Computed values

r²SCAN gives VSbO4 (I41md) (at 300 K) a κph of 31 W/mK, a lattice thermal conductivity κl in the absence of isotopic disorder of 31 W/mK, a lattice thermal conductivity including grain-boundary scattering (100 nm grains) of 15 W/mK, a thermal diffusivity of the lattice of 11 mm²/s, a ρc_v of 2.74 MJ/(m³ K) and a heat-capacity-weighted anharmonic linewidth-to-frequency ratio in percent of 0.72.
r²SCAN predicts that ScSe2 (C2/m, no. 12) (at a temperature of 600 K) has a κph of 2.7 W/mK, a lattice thermal conductivity κl in the absence of isotopic disorder of 2.8 W/mK, a lattice thermal conductivity including grain-boundary scattering (100 nm grains) of 2.2 W/mK, a thermal diffusivity of the lattice of 1.6 mm²/s, a ρc_v of 1.67 MJ/(m³ K) and a heat-capacity-weighted anharmonic linewidth-to-frequency ratio in percent of 3.7.
r²SCAN+rVV10 gives S3Ta (P2_1/m, no. 11) (at a temperature of 600 K) a κL along a of 1.5 W/mK, a lattice thermal conductivity along [010] of 5.8 W/mK and a lattice thermal conductivity along the c axis of 1.5 W/mK.
r²SCAN+U gives BaNi(SeO4)2 (R-3) (at 300 K) a κL along a of 3.1 W/mK, a lattice thermal conductivity along [010] of 3.1 W/mK and a lattice thermal conductivity along the c axis of 1.9 W/mK.
r²SCAN gives AsPRu (Pmn2_1, no. 31) (at a temperature of 300 K) a κph of 33 W/mK, a lattice thermal conductivity κl in the absence of isotopic disorder of 34 W/mK, a lattice thermal conductivity including grain-boundary scattering (100 nm grains) of 17 W/mK, a thermal diffusivity of the lattice of 14 mm²/s, a ρc_v of 2.30 MJ/(m³ K) and a heat-capacity-weighted anharmonic linewidth-to-frequency ratio in percent of 0.37.
r²SCAN predicts that CaS4Sc2 (Pnma, no. 62) (at a temperature of 300 K) has a κL along a of 2.0 W/mK, a lattice thermal conductivity along [010] of 5.5 W/mK and a lattice thermal conductivity along the c axis of 2.8 W/mK.
r²SCAN+U gives Ba3Fe2O9Pt (P6_3mc, no. 186) (at a temperature of 300 K) a κL along a of 2.4 W/mK, a lattice thermal conductivity along [010] of 2.4 W/mK and a lattice thermal conductivity along the c axis of 2.5 W/mK.
r²SCAN gives AlIrLaO6 (P-31c, no. 163) (at a temperature of 600 K) a κph of 2.5 W/mK, a lattice thermal conductivity κl in the absence of isotopic disorder of 2.5 W/mK, a lattice thermal conductivity including grain-boundary scattering (100 nm grains) of 2.2 W/mK, a thermal diffusivity of the lattice of 0.85 mm²/s, a ρc_v of 2.96 MJ/(m³ K) and a heat-capacity-weighted anharmonic linewidth-to-frequency ratio in percent of 3.5.
r²SCAN predicts that X1-Nd2O5Si (at a temperature of 600 K) has a κL along a of 2.0 W/mK, a lattice thermal conductivity along [010] of 1.7 W/mK and a lattice thermal conductivity along the c axis of 2.1 W/mK.
r²SCAN+rVV10 predicts that CsS2Tm (R-3m, no. 166) (at a temperature of 300 K) has a κL along a of 4.8 W/mK, a lattice thermal conductivity along [010] of 4.8 W/mK and a lattice thermal conductivity along the c axis of 3.1 W/mK.
r²SCAN predicts that AlO3Sn (P-31m, no. 162) (at a temperature of 300 K) has a κph of 22 W/mK, a lattice thermal conductivity κl in the absence of isotopic disorder of 22 W/mK, a lattice thermal conductivity including grain-boundary scattering (100 nm grains) of 8.9 W/mK, a thermal diffusivity of the lattice of 10 mm²/s, a ρc_v of 2.12 MJ/(m³ K) and a heat-capacity-weighted anharmonic linewidth-to-frequency ratio in percent of 0.99.
r²SCAN+rVV10 predicts that SrAl2As2 (R-3m) (at 600 K) has a κL along a of 6.1 W/mK, a lattice thermal conductivity along [010] of 6.1 W/mK and a lattice thermal conductivity along the c axis of 4.9 W/mK.
r²SCAN gives PdSnS (P213) (at 600 K) a κph of 5.7 W/mK, a lattice thermal conductivity κl in the absence of isotopic disorder of 5.7 W/mK, a lattice thermal conductivity including grain-boundary scattering (100 nm grains) of 3.3 W/mK, a thermal diffusivity of the lattice of 2.7 mm²/s, a ρc_v of 2.08 MJ/(m³ K) and a heat-capacity-weighted anharmonic linewidth-to-frequency ratio in percent of 1.5.
r²SCAN+U predicts that B2CaO6V (P-1, no. 2) (at a temperature of 600 K) has a κL along a of 5.4 W/mK, a lattice thermal conductivity along [010] of 5.5 W/mK and a lattice thermal conductivity along the c axis of 3.4 W/mK.
r²SCAN predicts that Ti3W (Fm-3m) (at 600 K) (remark: metallic, and in good metals electrons carry most of the heat; the lattice part leaves out scattering by electrons, so may be too high) has a κph of 3.1 W/mK, a lattice thermal conductivity κl in the absence of isotopic disorder of 3.1 W/mK, a lattice thermal conductivity including grain-boundary scattering (100 nm grains) of 2.8 W/mK, a thermal diffusivity of the lattice of 1.2 mm²/s, a ρc_v of 2.47 MJ/(m³ K) and a heat-capacity-weighted anharmonic linewidth-to-frequency ratio in percent of 4.1.
r²SCAN+rVV10 gives Ga2SnTe (I-42d) (at 300 K) a κL along a of 9.7 W/mK, a lattice thermal conductivity along [010] of 9.7 W/mK and a lattice thermal conductivity along the c axis of 8.5 W/mK.
r²SCAN+U predicts that ZnNiGeO4 (P4122) (at 600 K) has a κL along a of 9.2 W/mK, a lattice thermal conductivity along [010] of 9.2 W/mK and a lattice thermal conductivity along the c axis of 9.9 W/mK.
r²SCAN gives AlCr4MnS8 (F-43m, no. 216) (at a temperature of 300 K) (remark: metallic, and in good metals electrons carry most of the heat; the lattice part leaves out scattering by electrons, so may be too high) a κph of 9.6 W/mK, a lattice thermal conductivity κl in the absence of isotopic disorder of 9.7 W/mK, a lattice thermal conductivity including grain-boundary scattering (100 nm grains) of 4.7 W/mK, a thermal diffusivity of the lattice of 4.8 mm²/s, a ρc_v of 2.02 MJ/(m³ K) and a heat-capacity-weighted anharmonic linewidth-to-frequency ratio in percent of 0.80.
r²SCAN predicts that GeO5SrZr (C2/c, no. 15) (at a temperature of 300 K) has a κph of 2.2 W/mK, a lattice thermal conductivity κl in the absence of isotopic disorder of 2.3 W/mK, a lattice thermal conductivity including grain-boundary scattering (100 nm grains) of 2.0 W/mK, a thermal diffusivity of the lattice of 1.0 mm²/s, a ρc_v of 2.25 MJ/(m³ K) and a heat-capacity-weighted anharmonic linewidth-to-frequency ratio in percent of 4.3.
r²SCAN+U gives AlCr2InO6 (R3, no. 146) (at a temperature of 600 K) a κL along a of 6.8 W/mK, a lattice thermal conductivity along [010] of 6.8 W/mK and a lattice thermal conductivity along the c axis of 6.9 W/mK.
r²SCAN+rVV10 predicts that Ba2Sb2Sn (Cmc2_1, no. 36) (at a temperature of 600 K) has a κph of 0.61 W/mK, a lattice thermal conductivity κl in the absence of isotopic disorder of 0.61 W/mK, a lattice thermal conductivity including grain-boundary scattering (100 nm grains) of 0.53 W/mK, a thermal diffusivity of the lattice of 0.56 mm²/s, a ρc_v of 1.09 MJ/(m³ K) and a heat-capacity-weighted anharmonic linewidth-to-frequency ratio in percent of 4.8.
r²SCAN gives Al2NiS4 (P4_122, no. 91) (at a temperature of 300 K) a κph of 13 W/mK, a lattice thermal conductivity κl in the absence of isotopic disorder of 13 W/mK, a lattice thermal conductivity including grain-boundary scattering (100 nm grains) of 5.4 W/mK, a thermal diffusivity of the lattice of 6.2 mm²/s, a ρc_v of 2.05 MJ/(m³ K) and a heat-capacity-weighted anharmonic linewidth-to-frequency ratio in percent of 0.85.
r²SCAN predicts that CoGe (Pnma, no. 62) (at a temperature of 300 K) has a κph of 16 W/mK, a lattice thermal conductivity κl in the absence of isotopic disorder of 17 W/mK, a lattice thermal conductivity including grain-boundary scattering (100 nm grains) of 11 W/mK, a thermal diffusivity of the lattice of 5.6 mm²/s, a ρc_v of 2.91 MJ/(m³ K) and a heat-capacity-weighted anharmonic linewidth-to-frequency ratio in percent of 0.52.
r²SCAN gives Ca2MoN3 (P-1, no. 2) (at a temperature of 300 K) a κph of 3.6 W/mK, a lattice thermal conductivity κl in the absence of isotopic disorder of 3.6 W/mK, a lattice thermal conductivity including grain-boundary scattering (100 nm grains) of 2.8 W/mK, a thermal diffusivity of the lattice of 1.7 mm²/s, a ρc_v of 2.17 MJ/(m³ K) and a heat-capacity-weighted anharmonic linewidth-to-frequency ratio in percent of 2.8.
r²SCAN+U gives LuMoO4 (C2/c, no. 15) (at a temperature of 300 K) a κph of 6.0 W/mK, a lattice thermal conductivity κl in the absence of isotopic disorder of 6.0 W/mK, a lattice thermal conductivity including grain-boundary scattering (100 nm grains) of 4.0 W/mK, a thermal diffusivity of the lattice of 2.2 mm²/s, a ρc_v of 2.69 MJ/(m³ K) and a heat-capacity-weighted anharmonic linewidth-to-frequency ratio in percent of 2.0.
r²SCAN+rVV10 predicts that CsKCa2Sb2 (P4mm) (at 300 K) has a κL along a of 1.3 W/mK, a lattice thermal conductivity along [010] of 1.3 W/mK and a lattice thermal conductivity along the c axis of 0.47 W/mK.
r²SCAN predicts that OsSSb (P2_1/c, no. 14) (at a temperature of 600 K) has a κL along a of 14 W/mK, a lattice thermal conductivity along [010] of 11 W/mK and a lattice thermal conductivity along the c axis of 14 W/mK.
r²SCAN+rVV10 predicts that GaS3Si (P-31m, no. 162) (at a temperature of 600 K) has a κL along a of 2.2 W/mK, a lattice thermal conductivity along [010] of 2.2 W/mK and a lattice thermal conductivity along the c axis of 0.85 W/mK.
r²SCAN+rVV10 predicts that graphite (C) (P6_3/mmc, no. 194) (at a temperature of 600 K) has a κL along a of 610 W/mK, a lattice thermal conductivity along [010] of 610 W/mK and a lattice thermal conductivity along the c axis of 4.3 W/mK.
r²SCAN+rVV10 predicts that BaFSe (C2/m, no. 12) (at a temperature of 300 K) has a κL along a of 2.8 W/mK, a lattice thermal conductivity along [010] of 3.1 W/mK and a lattice thermal conductivity along the c axis of 2.1 W/mK.
r²SCAN gives CdO6Sr2U (P2_1/c, no. 14) (at a temperature of 300 K) a κL along a of 2.8 W/mK, a lattice thermal conductivity along [010] of 2.6 W/mK and a lattice thermal conductivity along the c axis of 2.7 W/mK.
r²SCAN gives CaMn2P2 (P-3m1, no. 164) (at a temperature of 600 K) a κph of 4.8 W/mK, a lattice thermal conductivity κl in the absence of isotopic disorder of 4.9 W/mK, a lattice thermal conductivity including grain-boundary scattering (100 nm grains) of 3.5 W/mK, a thermal diffusivity of the lattice of 2.3 mm²/s, a ρc_v of 2.08 MJ/(m³ K) and a heat-capacity-weighted anharmonic linewidth-to-frequency ratio in percent of 2.9.